Simulation summary

When Na2Bi2Al3F17 (sodium bismuth aluminum fluoride) in C2/m is calculated with DFT-r2SCAN, the conventional cell volume is 602.4 Å³ and the number of formula units Z is 2.

We ran DFT-r2SCAN on NaAl(CO3)2 in R3 and found that its conventional cell volume (hexagonal axes, 30 atoms) is 309.3 Å³ and its volume per atom is 10.31 Å³.

When NbPtS4 (niobium platinum sulfide) in P2/m is calculated with PBE+D3(BJ), the conventional cell volume is 113.2 Å³ and the number of formula units Z is 1.

When B1 GaP is calculated with DFT-r2SCAN, the conventional cell volume is 134.0 Å³ and the number of formula units Z is 4.

When AgScO2 (silver scandium oxide) in I41/amd is calculated with MACE-MPA-0+D3(BJ) (machine-learned potential), the conventional cell volume is 199.3 Å³ and the number of formula units Z is 4.

We ran DFT (LDA) on beta-SnSe and found that its conventional cell volume (Z = 4) is 201.1 Å³ and its volume per atom is 25.13 Å³.

When LaTa2NbN6 (lanthanum tantalum niobium nitride) in P21/c is calculated with DFT-HSE06, the conventional cell volume is 1034 Å³ and the number of atoms in the cell is 80.

When Ag5Sn in Amm2 is calculated with PET-MAD-S 1.6 (machine-learned potential), the conventional cell volume (12 atoms) is 221.6 Å³.

We ran r2SCAN+rVV10 on BaCu2GeSe4 in I222 and found that its conventional cell volume is 405.6 Å³ and its number of formula units Z is 2.

When Li5PaSe5 (lithium protactinium selenide) in C2/m is calculated with DFT-r2SCAN, the conventional cell volume is 515.7 Å³ and the number of atoms in the cell is 22.

When Cu2Ga3Al3TeS9 in P1 is calculated with DFT-r2SCAN, the conventional cell volume is 379.6 Å³, the number of formula units Z is 1 and the volume per atom is 21.09 Å³.

We ran SevenNet-l3i5+D3(BJ) (machine-learned potential) on CsInCl4 in P42/nmc and found that its conventional cell volume is 453.7 Å³ and its number of atoms in the cell is 12.

When In2GeSe5 in Cmc21 is calculated with r2SCAN+rVV10, the conventional cell volume (Z = 4) is 900.5 Å³.

We ran r2SCAN+rVV10 on Sc3SeS2 in Immm and found that its conventional cell volume (12 atoms) is 220.7 Å³.

We ran DFT-PBEsol on Zr3PtGa5 intermetallic in P-62m and found that its conventional cell volume (9 atoms) is 153.3 Å³.

We ran DFT (LDA) on Ga6P5As in C222 and found that its conventional cell volume (24 atoms) is 482.5 Å³.

We ran PBE+D3 on Mg3ZnO4 (magnesium zinc oxide) in Cmmm and found that its conventional cell volume is 152.1 Å³ and its number of formula units Z is 2.

When SmMg2H7 (samarium magnesium hydride) in P41212 is calculated with DFT-r2SCAN, the conventional cell volume is 359.2 Å³ and the number of atoms in the cell is 40.

When Pt3Au5 intermetallic in R-3m is calculated with optB88-vdW, the conventional cell volume (hexagonal axes, 24 atoms) is 409.4 Å³.

We ran DFT-r2SCAN on Ni5Sn intermetallic in Cmmm and found that its conventional cell volume (12 atoms) is 142.2 Å³ and its volume per atom is 11.85 Å³.

When B1 TlCl is calculated with DFT (LDA), the conventional cell volume is 236.2 Å³, the number of formula units Z is 4 and the volume per atom is 29.53 Å³.

We ran DFT-PBEsol on CsNa2Bi intermetallic in Fm-3m and found that its conventional cell volume is 536.8 Å³ and its number of formula units Z is 4.

When Sc2PbSb in Cmcm is calculated with DFT-HSE06, the conventional cell volume is 403.3 Å³ and the number of formula units Z is 4.

We ran PET-MAD-S 1.6 (machine-learned potential) on GaAl2Cl9 (gallium aluminum chloride) in P-3m1 and found that its conventional cell volume is 306.9 Å³ and its number of formula units Z is 1.

We ran r2SCAN+rVV10 on Cu2ZnSnS4 (copper zinc tin sulfide) in I-42m and found that its conventional cell volume (Z = 2) is 313.0 Å³ and its volume per atom is 19.56 Å³.

We ran PET-OMat-S (machine-learned potential) on BaCa2Sb2 in Cmc21 and found that its conventional cell volume (20 atoms) is 742.3 Å³.

We ran rev-vdW-DF2 on SiSe2 in Ibam (remark: doubtful: it relaxed to a cell whose proportions differ from the given one's by over 8%) and found that its conventional cell volume is 331.9 Å³ and its number of atoms in the cell is 12.

When FeGa4Al intermetallic in I4/mcm is calculated with DFT-r2SCAN, the conventional cell volume (24 atoms) is 379.2 Å³.

We ran DFT-PBE on full-Heusler NbFe2Al and found that its conventional cell volume is 207.4 Å³, its number of atoms in the cell is 16 and its volume per atom is 12.96 Å³.

We ran PET-OMAD-S (machine-learned potential) on Na2BrI in R-3m and found that its conventional cell volume (hexagonal axes, 12 atoms) is 353.6 Å³.

When Th2OsSi3 (thorium osmium silicide) in Imm2 is calculated with r2SCAN+rVV10, the conventional cell volume is 246.5 Å³ and the number of atoms in the cell is 12.

We ran DFT-r2SCAN on Sb6TeSe3 in Pm and found that its conventional cell volume is 295.5 Å³ and its number of formula units Z is 1.